| crystal | space group | method | remark | result |
|---|---|---|---|---|
| Mg2Mn5O12 | P2/m | r2SCAN+U | the magnetic order is undecided | net magnetic moment 15.00 μB per formula unit |
| Ag2AuTi | P4/nmm | r2SCAN | - | magnetic moment per formula unit 0.00 μB |
| BCu2InSe4 | I-4 | HSE06 | - | net magnetic moment 0.00 μB per formula unit |
| O5SnTi2 | Pmmn | r2SCAN | - | magnetic moment 0.00 μB per formula unit |
| CuTaTe3 | Pnma | r2SCAN+D4 | - | magnetic moment 0.00 μB per formula unit |
| Sn4Te10V | P-3m1 | rVV10 | another spin order may be lower | net magnetic moment 1.78 μB per formula unit |
| K3AlF6 | Fm-3m | r2SCAN+rVV10 | - | net moment 0.00 μB/formula unit |
| YB3O6 (yttrium metaborate) | P1 | r2SCAN | - | total magnetic moment per formula unit 0.00 μB |
| B4MnMo | Pmmm | PBEsol | - | net moment 0.00 μB/formula unit |
| AcCsF4 | R-3m | vdW-DF3-opt2 | - | magnetic moment 0.00 μB per formula unit |
| Ba2Sb2Te5 | C2221 | r2SCAN | - | net magnetic moment 0.00 μB/formula unit |
| BePt2Si | Fm-3m | r2SCAN | - | net magnetic moment 0.00 μB per formula unit |
| CaO4Sr | C2 | r2SCAN+rVV10 | - | total magnetic moment 0.00 μB/formula unit |
| SrLaMgFeO6 | P21/m | r2SCAN+rVV10 | - | net moment 0.00 μB/formula unit |
| C16NiO48Ti7 | P-1 | r2SCAN | - | magnetic moment 0.00 μB per formula unit |
| Na16Ba6N | Im-3m | r2SCAN | - | total magnetic moment 3.14 μB/formula unit |
| LaCoCu | Pnma | PBE | - | net magnetic moment 0.00 μB per formula unit |
| Fe2Y | Fd-3m | PBEsol | - | total spin moment 2.88 μB/formula unit |
| AsBi3 | R-3m | r2SCAN+rVV10 | - | magnetic moment 0.00 μB/formula unit |
| Co3Ir6Ag2Cu | Pm | PBE | another spin order may be lower | magnetic moment per formula unit 5.05 μB |
| F3LiNi | P1 | r2SCAN+rVV10 | - | net moment per formula unit 1.0 μB |
| NbS6Ta2 | P-31m | r2SCAN+D4 | - | total magnetization per formula unit 0.00 Bohr magnetons |
| F6NaRh | R-3 | LDA | other calculations of this phase find no net moment | total spin moment 1.98 μB/formula unit |
| MoN32Zr31 | Pm-3m | r2SCAN | - | total spin moment per formula unit 0.00 μB |
| SeTeW | C2/m | r2SCAN+rVV10 | - | magnetic moment 0.00 μB per formula unit |
| Heusler Co2SiV | - | PBEsol | - | total spin moment per formula unit 2.80 μB |
| AlOF | P3m1 | r2SCAN+D4 | - | total spin moment per formula unit 0.00 μB |
| C2Zr3 | Fddd | r2SCAN | - | total spin moment per formula unit 0.00 μB |
| GeIn4K4Na12Te12 | I23 | r2SCAN | - | magnetic moment 0.00 μB/formula unit |
| Cr2K2O8Pb | R-3m | r2SCAN | - | net moment per formula unit 0.00 μB |
| NiPd4 | I4/mmm | r2SCAN | - | total magnetic moment 2.16 μB/formula unit |
| NiO3Rb3 | C2/m | r2SCAN | - | magnetic moment 0.00 μB per formula unit |